Simulation summary

BaZrTeO6 (P-31c), electrons by HSE06+SOC → peak thermoelectric power factor per relaxation time at room temperature 6.0 ×10¹⁰ W/(m K² s), peak thermoelectric power factor per relaxation time at 600 K 16 ×10¹⁰ W/(m K² s), peak thermoelectric power factor per relaxation time at 900 K 24 ×10¹⁰ W/(m K² s)
monoclinic GeNa2S3 (P21/c), mobile electrons by HSE06+SOC → highest power factor normalised by the relaxation time at room temperature with a Seebeck coefficient of magnitude no less than 100 microvolts per K 2.9 ×10¹⁰ W/(m K² s)